DFT results

WSeS [R3m] (carriers: holes) was studied in PBEsol, with the gap widened to HSE06's, where its optical dielectric constant ε∞ with the gap opened to match HSE06 equals 11.7 and its static dielectric constant with the band gap corrected to the HSE06 value equals 11.9.